Calculated properties

compound  symmetry  system  theory  remark  result
Pd4Nb5Si4  I4/m, no. 87  -  r2SCAN  -  Nb 4d projected DOS at the Fermi level (states/eV per Nb atom) 1.06; Pd 4d projected DOS at the Fermi level (states/eV per Pd atom) 0.46; Si 3p projected DOS at the Fermi level (states/eV per Si atom) 0.26
BaGe2P2  P42mc, no. 105  -  r2SCAN + spin-orbit coupling  The undoped crystal's own electrons and holes change the coefficient by 10 μV/K or more up to 10¹⁸ per cm³ at 900 K, and the second set's often at heavier doping and lower temperature too. Those values hang on the gap, and on giving electrons and holes the same relaxation time. r2SCAN usually makes a gap too narrow. HSE06 gives these bands a gap of 1.25 eV  intrinsic electrical conductivity in the a direction divided by the relaxation time at 600 K 0.0011 ×10¹⁸ per Ω m s; intrinsic electrical conductivity in the a direction divided by the relaxation time at 900 K 0.035 ×10¹⁸ per Ω m s; c-axis electrical conductivity per relaxation time σ/τ of the undoped material at 600 K 0.00080 ×10¹⁸ per Ω m s; c-axis electrical conductivity per relaxation time σ/τ of the undoped material at 900 K 0.023 ×10¹⁸ per Ω m s
ordered Ni4In1.5Ga0.5N (11-1)  P21/m, no. 11  spin polarization neglected  r2SCAN  -  surface energy 1.21 J m⁻²
Cs2TiI6O18  R-3, no. 148  -  r2SCAN  -  energy above the convex hull 0.0 meV per atom; atomization energy per atom 3.30 eV/atom; crystal density 4.88 g cm⁻³; ΔEf with SOC -0.888 eV/atom
ordered AlSb0.5As0.5  I-42d, no. 122  -  r2SCAN + spin-orbit coupling  -  intrinsic carrier conc. (T = 900 K) 1.1e+16 per cm³
CeSb3S6  P21/m, no. 11  -  r2SCAN+rVV10  -  n-type DOS effective mass 0.95 mₑ; effective conduction band density of states (300 K) 2.3e+19 per cm³; CB1–CB2 separation within the CBM spin channel 0.36 eV; exchange splitting between the conduction band minima of the two spin channels 0.01 eV; hole effective mass 12 mₑ; valence-band density-of-states effective mass 5.6 mₑ
alpha-quartz silicon dioxide  -  O-site N neighboring O-site N  HSE06  the host may rearrange around N_O–N_O(+3); N_O–N_O(+3) may not be converged; the host may rearrange around N_O–N_O(+2)  charge-state transition level (+3/+2) referenced to the VBM 0.68 eV; charge-state transition level (+3/+2) under the CBM 7.10 eV
Ga4Al5  Cmmm  -  r2SCAN  -  bulk modulus B 74 GPa
F-43m YNiSb(110) covered by C2/m CuAl(11-2)  -  -  r2SCAN+rVV10  this method failed a lab check: work of separation  ideal work of separation 2.28 J m⁻²
CdSbAt  P21/m, no. 11  -  r2SCAN+rVV10  -  mean Bader charge on cadmium atoms 0.50 e; mean Bader charge on antimony atoms -0.13 e; mean Bader charge on astatine atoms -0.37 e
Na2RuO4  Fddd  -  r2SCAN  -  largest site-resolved magnetic moment 0.81 μ_B; spontaneous magnetization 0.00 T; E(lowest non-FM order) − E(FM) -7 meV per magnetic atom
GaBaN  C2/m, no. 12  -  r2SCAN  -  resistivity × MFP, worst axis 227 ×10⁻¹⁶ Ω m²
ordered Mg0.5Hg0.5I (11-20)  R-3m, no. 166  t_film = 8.2 Å  PBEsol  doubtful: the cells may differ in a second way, such as a distortion that only some of them made, so their differences needn't come from the stated change  surface electron affinity (EA) 3.23 eV
Cd7Se6Te  R3m, no. 160  -  r2SCAN  -  mean atomic volume 29.7 Å^3/atom
Co2FeTi2  Immm, no. 71  uniaxial strain ε = +2% along [001]  EAM (force field)  -  strain energy 2.515 meV per atom; longitudinal stress in uniaxial tension (+) or compression (−) 2.845 GPa
LiHgPO4  I-4  -  r2SCAN shifted to the HSE06 gap  -  long-wavelength index of refraction 1.73; high-frequency relative permittivity 2.98; index of refraction at 589 nm 1.76; long-wavelength birefringence 0.027; Δn at 589 nm 0.028; Vd 33
ordered Rb0.25K0.5Li0.25Cl  Cmcm, no. 63  -  r2SCAN+rVV10  -  energy above the convex hull 25 meV per atom; atomization energy per atom 3.42 eV/atom; crystal density 2.23 g cm⁻³
I-42d ZnGeAs2(110) covered by Im-3m Ta(110)  -  -  r2SCAN+rVV10  this method failed a lab check: work of separation  ideal work of separation 2.96 J m⁻²
Cu3PtPd12  P4/mmm, no. 123  -  r2SCAN + spin-orbit coupling  -  spin magnetisation 0.11 T
Fe2CrCSn  P4/mmm, no. 123  uniaxial strain ε = -1.5% along [001]  HSE06  -  magnetic moment 1.88 μB per atom
Co14NiPd  Amm2  -  r2SCAN  -  plasma frequency ωp 6.27 eV; Fermi velocity vF (rms) 4.44 ×10⁵ m/s; figure of merit ρ0λ 8.20 ×10⁻¹⁶ Ω m²; minimum plasma frequency 6.22 eV; largest principal plasma frequency 6.33 eV; figure of merit ρλ along the optimal transport axis 6.89 ×10⁻¹⁶ Ω m²
Bi2TeS2  Pnma, no. 62  -  r2SCAN+rVV10  -  mean atomic volume 28.3 Å^3/atom
SnCe2Rb3S6  C2/m, no. 12  -  r2SCAN+rVV10  -  magnitude of the Ce spin magnetic moment with spin-orbit coupling 0.55 μ_B
Hg3GaNi2Co2  Fmmm, no. 69  -  PBEsol  -  magnetic moment 0.10 μB per atom
AuOF  R-3, no. 148  Au-site Tm, in equilibrium with the competing phases the host would decompose into  r2SCAN with HSE06 band edges  -  defect formation energy at mid-gap 3.16 eV
Zn3IrRh2Y3  P-62m, no. 189  -  r2SCAN  -  plasma frequency ωp 3.63 eV; Fermi velocity vF (rms) 4.41 ×10⁵ m/s; figure of merit ρ0λ 18.6 ×10⁻¹⁶ Ω m²; minimum plasma frequency 3.62 eV; largest principal plasma frequency 3.64 eV; figure of merit ρλ along the optimal transport axis 17.0 ×10⁻¹⁶ Ω m²
C16H13FO3S  P-1, no. 2  -  r2SCAN+rVV10  -  mean Bader charge on carbon atoms 0.06 e; mean Bader charge on hydrogen atoms 0.07 e; mean Bader charge on oxygen atoms -1.30 e; mean Bader charge on sulfur atoms 2.71 e; mean Bader charge on fluorine atoms -0.69 e
Al8O5(BO4)(BO3)3  C2/m  -  r2SCAN  -  C11 224 GPa; C12 89.1 GPa; C13 110 GPa; C22 390 GPa; C23 100 GPa; C33 242 GPa
In2Au2Co  P3m1, no. 156  -  PBEsol  -  bulk modulus B 115 GPa
AlTi4SiN2  P-6m2, no. 187  -  r2SCAN  -  modulus of elasticity in shear 127 GPa; E-modulus 307 GPa; Poisson coefficient 0.21; crystal density 4.50 g cm⁻³; B 178 GPa; Ranganathan–Ostoja-Starzewski anisotropy index 0.11
Fe9Ge  C2/m  -  r2SCAN  -  mean Bader charge on iron atoms 0.05 e; mean Bader charge on germanium atoms -0.41 e
ZnIr2Sc  P4/mmm, no. 123  -  r2SCAN  -  electronic density of states N(EF) with SO coupling 0.31 per eV per atom; atomization energy per atom with SOC 5.23 eV/atom